{"formula": "Sc3Ni2", "sg": "P-3m1", "xc": "r²SCAN", "E above hull [meV/atom]": 54, "cohesive energy E_c [eV per atom]": 4.61, "N(E_F) [per eV per atom]": 0.51, "bare Sommerfeld coefficient [mJ/(mol K²)]": 6.00, "crystal density [g/cm^3]": 4.59}
{"formula": "Mg6PtAg5", "sg": "Cmmm", "xc": "r²SCAN", "E above hull [meV/atom]": 3, "cohesive energy E_c [eV per atom]": 2.86, "N(E_F) [per eV per atom]": 0.30, "bare Sommerfeld coefficient [mJ/(mol K²)]": 8.4, "crystal density [g/cm^3]": 6.94, "ΔE_f with SOC [eV per atom]": -0.326}
{"formula": "YTa2Al4", "sg": "I4/mmm", "xc": "r²SCAN", "E above hull [meV/atom]": 6, "cohesive energy E_c [eV per atom]": 5.34, "N(E_F) [per eV per atom]": 0.38, "bare Sommerfeld coefficient [mJ/(mol K²)]": 6.30, "crystal density [g/cm^3]": 7.23, "ΔE_f with SOC [eV per atom]": -0.433}
{"formula": "CrSnO4", "sg": "I-4m2", "xc": "r2SCAN+U", "E above hull [meV/atom]": 162, "N(E_F) [per eV per atom]": 0.05, "bare Sommerfeld coefficient [mJ/(mol K²)]": 0.78, "crystal density [g/cm^3]": 5.36, "ΔE_f with SOC [eV per atom]": -1.857}